Computed values

According to r2SCAN and r2SCAN+rVV10, orthorhombic Rb₃NbS₄ (space group Pnma, orthorhombic) has a static k value of 7.3.
At the r2SCAN+D3 level, tetragonal HfAg (space group P4/nmm, tetragonal) shows an average volume per atom of 19.0 Å^3/atom.
At the r2SCAN+U level, CoFeRhO4 (space group P4122) shows a Rh-site Vzz of -0.87 ×10²¹ V/m² and a η of the EFG at Rh of 0.41.
At the r²SCAN level, tetragonal MnHf₄N₅ (space group I4/m, tetragonal) shows a G-modulus of 164 GPa, an E of 406 GPa, a transverse contraction ratio of 0.24, a crystal density of 12.2 g/cc, a modulus of hydrostatic compression of 259 GPa and a universal anisotropy index A^U of 0.11.
At the r2SCAN+rVV10 level, monoclinic KCeCl₅ (space group C2/c, monoclinic) shows a heat of formation of -2.27 eV per atom.
According to r2SCAN with HSE06 band edges, a F dopant on an O site in monoclinic Ba₂GeO₄ (space group P2₁/c, monoclinic) (site multiplicity 4, Wyckoff letter e, coordinates 0.3 0.51 0.07) has a ZPL for capture of a valence-band hole (initial charge state -1) of 3.43 eV, an E_rel (h⁺ capture at q = -1) of 1.52 eV, an emission peak energy for radiative hole capture in charge state -1 of 1.91 eV and a photoluminescence linewidth at 300 K for recombination of a valence-band hole with the defect in charge state -1 of 0.73 eV.
At the r²SCAN level, BaCu(TeO3)2 (space group C2/c) shows a √⟨u_b²⟩ of Te at 298 K of 0.109 Å, a u_rms,∥c(Te, 298 K) of 0.112 Å, a √⟨u_b²⟩ of O at 298 K of 0.134 Å and a u_rms,∥c(O, 298 K) of 0.131 Å.
At the r2SCAN+rVV10 level, TlBiIn2I6 (space group R3) shows an In 5s orbital occupancy per atom of 2.0, an occupied In 5s band center relative to the valence band maximum of -2.73 eV, an In 5p orbital occupancy per atom of 0.9, an I 5p orbital occupancy per atom of 5.2 and an occupied I 5p band center relative to the valence band maximum of -2.03 eV.
According to Boltzmann equation in PET-MAD, on a structure that the potential relaxed and DFT didn't, rhombohedral ScAsTe₃ (space group R3m, rhombohedral) (temperature: 300) has an off-diagonal fraction κOD/κL at 300 K (phonon Boltzmann transport, MLFF) of 7.38 %, a four-phonon scattering fraction for heat-carrying phonons at 300 K (BTE, MLIP) of 12.5 %, a phonon MFP at 50% of cumulative κL at 300 K from the Boltzmann transport equation with an MLIP of 17.0 nm, an aa component of the lattice thermal conductivity tensor at 300 K (phonon Boltzmann equation, ML interatomic potential) of 2.49 W m-1 K-1, a BTE-calculated LTC along the b axis at 300 K using a machine-learning force field (MLFF) of 2.49 W m-1 K-1 and a lattice contribution to the c-axis thermal conductivity at 300 K from Boltzmann transport theory with a machine learning potential (MLP) of 0.59 W m-1 K-1.
At the r²SCAN level, SrAuSi3 (space group I4mm) shows a G-modulus of 46.4 GPa, an E of 119 GPa, a transverse contraction ratio of 0.28, a crystal density of 6.31 g/cc, a modulus of hydrostatic compression of 89.6 GPa and a universal anisotropy index A^U of 0.27.
According to r²SCAN, orthorhombic DyFeC₂ (space group Amm2, orthorhombic) has a net magnetisation without the 4f contribution of 0.00 μB per formula unit.
At the HSE level, P on C's site next to P on Si's site in 4H-SiC (space group P63mc) (remark: shallow levels aren't counted) shows a highest stable charge state of 2 e and a minimum stable charge of 0 e.
At the PBEsol+DMFT level, tetragonal TaTi₂Ru₃ (space group P4/mmm, tetragonal) shows a theoretical VBM–CBM gap of 0.00 eV.
According to r²SCAN, B13C2 (space group R-3m) (at 300 K) (remark: metallic, and in good metals electrons carry most of the heat; the lattice part leaves out scattering by electrons, so may be too high) has a Wiedemann–Franz electronic thermal conductivity at 300 K of 16 W m-1 K-1, a lattice contribution to the thermal conductivity parallel to a of 110 W m-1 K-1, a lattice thermal conductivity along the b axis of 110 W m-1 K-1 and a κL,c of 94 W m-1 K-1.
According to r2SCAN+rVV10, rhombohedral WTe₂ (space group R3m, rhombohedral) has an average volume per atom of 26.0 Å^3/atom.
At the r2SCAN+rVV10 level, tetragonal Ba₂Zr₆BBr₁₇ (space group I4/m, tetragonal) shows an electron effective mass m* of 2.70 m₀.